DFT results

formula & space group & system & method & remark & result \\
\hline
BaO4Rh2 & Pmmn & - & DFT (r2SCAN) & - & ∂Eg/∂p 13.7 meV/GPa; calculated dE_g/d ln V -1.80 eV; calculated volume deformation potential of the minimum direct band gap -0.85 eV; inverse volume compressibility 131 GPa \\
SeSnSrTe & Pmm2 & - & r2SCAN+rVV10 & - & mean energy of the filled tellurium 5p states measured from the valence band edge -2.45 eV; 4p orbital population per Se atom (occupied states) 4.8; mean energy of the filled selenium 4p states measured from the valence band edge -2.67 eV \\
CdGaSbSe & R3m & T/K = 300 & r2SCAN+rVV10 & - & κ_lat (a axis) 9.1 W/m-K; lattice contribution to the b-axis thermal conductivity 9.1 W/m-K; κph ∥ c 7.9 W/m-K \\
Br4Rb2Te & I4/mmm & - & PET-OMat-S (machine-learned potential) & - & wavenumber of the lowest-lying optical phonon at the Brillouin zone centre (negative if imaginary) 25.44 cm⁻¹ \\
CoCs5O2S & P4/mmm & - & DFT (r2SCAN) & - & net magnetization 0.22 μB per atom \\
Ba3Bi4Zn2 & C2/m & - & r2SCAN+rVV10 & - & elastic constant C46 4.8 GPa \\
As3Ga4P & Amm2 & - & PET-OMAD-S+D3(BJ) (machine-learned potential) & - & bulk modulus K 74 GPa \\
BaGePd2Sb & P4/nmm & - & DFT (r2SCAN) & - & density ρ 7.93 g cm⁻³ \\
scheelite HfGeO4(001) with a tetragonal SrWO4(101) overlayer & - & - & r2SCAN+rVV10 with HSE06 band edges & - & valence band lineup (SrWO4 measured from HfGeO4) 1.01 eV; conduction band lineup (SrWO4 measured from HfGeO4) 0.72 eV \\
a-In0.66Sn0.34O1.67 & - & - & r2SCAN+rVV10 & a learned potential made the glass; this method failed its lab check; its conductivities tend to be low & harmonic Allen-Feldman heat conductivity at 300 K 0.781 W/m-K; thermal diffusivity at 300 K 0.319 mm²/s \\
orthorhombic F3Yb & - & (001) slab, top layer 2 F, then F & DFT (r2SCAN) & - & calculated band gap at the surface 0.75 eV \\
monoclinic NbTe2 & - & - & DFT (r2SCAN) & - & transport spin polarization (negative if minority spins dominate) 0.00 %; minimum plasma frequency over all directions 1.22 eV; maximum plasma frequency over all directions 3.13 eV; resistivity × mean free path (ρλ) 40.6 10⁻¹⁶ Ω m²; best-axis ρλ product 20.5 10⁻¹⁶ Ω m²; ρ × λ (worst-case axis) 101.7 10⁻¹⁶ Ω m² \\
AgRbS4Y2 & Cmcm & - & r2SCAN+rVV10 shifted to the HSE06 gap & - & long-wavelength index of refraction 2.35; electronic contribution to the dielectric constant 5.50; refractive index at 589 nm 2.48; long-wavelength birefringence 0.080; double refraction for 589 nm light 0.100; direct absorption onset at α = 1 μm⁻¹ 2.62 eV \\
Ca2EuO6Sb & Pc & - & DFT (r2SCAN) & - & CBM effective mass 47.00 m_0 \\
Ni3In2S2 & R-3m & - & DFT (r2SCAN) & - & E_f -0.49 eV per atom \\
Ba3S7Ta2 & I4/mmm & - & r2SCAN+rVV10 & - & average Ba Bader charge 1.51 e; average Ta Bader charge 2.04 e; average S Bader charge -1.23 e \\